DFT results

crystal & space group & system & theory & result \\
\hline
MgAuAs & P63mc & - & LDA & density of states N(E) averaged over approximately E_F ± 0.2 eV 0.188 states/eV per atom \\
BaIrSnO6 & P312 & keeping the BaIrGeO6 lattice & PBEsol+SOC & density of states N(E) averaged over approximately E_F ± 0.2 eV 0.442 states/eV per atom; maximum spin magnetic moment on a single atom 0.905 μ_B; largest absolute orbital contribution to an atom's magnetic moment 0.156 μ_B \\
HfTiSi & P-62m & - & r²SCAN & density of states N(E) averaged over approximately E_F ± 0.2 eV 0.458 states/eV per atom \\
Ba2SrZn & P4mm & - & r²SCAN & density of states N(E) averaged over approximately E_F ± 0.2 eV 1.168 states/eV per atom; mean Fermi velocity ⟨v_F⟩ 3.211 10⁵ m/s; intraband plasma frequency ω_p (isotropic average) 2.873 eV; bare in-plane plasma frequency ω_p,ab 2.715 eV; ħω_p,c 3.164 eV; ρ × λ (directional average) 20.64 10⁻¹⁶ Ω m² \\